DFT results

Q: What does DFT-PBEsol give for AuTa (P4/mmm)?
A: The min. optical phonon freq. at Γ (imag. as negative) is 108.5 cm-1, the coefficient of linear expansion at 300 K averaged over the three principal axes is 8.630 10⁻⁶/K, the linear thermal expansivity normal to the c-axis at 300 K is 8.931 10⁻⁶/K, the α_c at 300 K is 8.030 10⁻⁶/K, the mode-averaged Grüneisen parameter at T = 300 K is 2.334 and the C_p at 300 K is 50.54 J/(mol K).

Q: What does PET-OMAD-S (machine-learned potential) give for arsenopyrite-type OsAsS?
A: The min. optical phonon freq. at Γ (imag. as negative) is 122.9 cm-1, the coefficient of linear expansion at 300 K averaged over the three principal axes is 5.729 10⁻⁶/K, the mode-averaged Grüneisen parameter at T = 300 K is 1.284, the C_p at 300 K is 66.27 J/(mol K) and the absolute entropy at 298.15 K is 73.62 J/(mol K).